Calculations on SrY4Si3O13 in P21/m with r2SCAN yield a volume of the conventional unit cell of 535.1 Å³, a number of atoms in the cell of 42 and a volume per atom of 12.74 Å³. With RPBE, we obtain for Al₅Cu₂NiRh₂ in C2/m a volume of the conventional unit cell (20 atoms) of 288.8 Å³. Calculations on BaSrW2O8 in I-4m2 with PET-OMAD-S (machine-learned potential) yield a volume of the conventional unit cell of 431.2 Å³ and a number of formula units Z of 2. Calculations on BeZnSe₂ in I4̄2d with HSE06 yield a volume of the conventional unit cell of 319.4 Å³, a number of formula units Z of 4 and a volume per atom of 19.96 Å³. Calculations on HgCd₃Te₄ in P4̄3m with PBE+D3 yield a volume of the conventional unit cell (8 atoms) of 276.3 Å³. With r2SCAN+rVV10, we obtain for Ir4Sn5 in P-4c2 a volume of the conventional unit cell (36 atoms) of 712.1 Å³ and a volume per atom of 19.78 Å³. Calculations on GaTc₃Tb₂ in P6₃/mmc with r2SCAN yield a volume of the conventional unit cell (Z = 2) of 220.1 Å³ and a volume per atom of 18.34 Å³. Calculations on Au₂Ag₂La in Immm with mBEEF yield a volume of the conventional unit cell of 215.0 Å³ and a number of atoms in the cell of 10. With PBEsol, we obtain for V5Te8 in C2/m a volume of the conventional unit cell (26 atoms) of 606.1 Å³. Calculations on Ga₂Al₂InN₃As₂ in Cm with r2SCAN yield a volume of the conventional unit cell of 317.2 Å³, a number of atoms in the cell of 20 and a volume per atom of 15.86 Å³. Calculations on Ir₃ScB in Pm3̄m with PBE yield a volume of the conventional unit cell of 71.05 Å³ and a number of atoms in the cell of 5. Calculations on chalcopyrite ZnGeAs₂ with PET-OMat-S (machine-learned potential) yield a volume of the conventional unit cell of 376.9 Å³ and a number of atoms in the cell of 16. Calculations on Ga₆P₃As₂Sb in P4̄m2 with PBEsol yield a volume of the conventional unit cell of 266.6 Å³ and a number of atoms in the cell of 12. Calculations on Ru₃V in P6₃/mmc with PBEsol yield a volume of the conventional unit cell of 105.9 Å³ and a number of atoms in the cell of 8. With r2SCAN+U, we obtain for NiRbO₃ in P6₃/mmc a volume of the conventional unit cell (10 atoms) of 150.5 Å³. Calculations on Zn8Ge8MoTe7O48 in P312 with r2SCANh yield a volume of the conventional unit cell (72 atoms) of 767.5 Å³. Calculations on Al₃Ni₂V in P4/mmm with HSE06 yield a volume of the conventional unit cell (Z = 1) of 74.85 Å³. Calculations on WTa₂ZrC₄ in C2/m with SOGGA11 yield a volume of the conventional unit cell (Z = 2) of 183.7 Å³ and a volume per atom of 11.48 Å³. Calculations on SrPt2Sb2 in P4/nmm with r2SCAN yield a volume of the conventional unit cell of 234.1 Å³, a number of formula units Z of 2 and a volume per atom of 23.41 Å³. With r2SCAN+rVV10, we obtain for NaGaI4 in Pmn21 a volume of the conventional unit cell (Z = 2) of 479.3 Å³. Calculations on GeSnC in Fdd2 with PET-OMat-S (machine-learned potential) yield a volume of the conventional unit cell (Z = 8) of 454.3 Å³. Calculations on Cs2PbF6 in P-3m1 with HSEsol yield a volume of the conventional unit cell (9 atoms) of 175.4 Å³. With r2SCAN, we obtain for RhMg₂ in I4/mmm a volume of the conventional unit cell of 101.3 Å³, a number of atoms in the cell of 6 and a volume per atom of 16.88 Å³. Calculations on Ta₂O₅ in I4/mmm with LDA yield a volume of the conventional unit cell (Z = 2) of 259.5 Å³.